Formula; Symmetry; Theory; Result
cubic Sr3Ni4Ge4; I-43m; r2SCAN; mean atomic volume 19.1 A^3/atom
VMn6Ga3; P21/m; r2SCAN; "Vzz(V) 1.88 ×10²¹ V/m²; V quadrupolar asymmetry parameter ηQ 0.24; unsigned quadrupole coupling constant (QCC) of V 2.36 MHz; frequency of the uppermost V NQR line 0.504 MHz"
orthorhombic MgNb2O5; Cmcm; HSE06; calculated energy gap 1.09 eV
orthorhombic YZr5In6; Immm; r2SCAN; "Vzz(Y) 2.41 ×10²¹ V/m²; Y quadrupolar asymmetry parameter ηQ 0.33"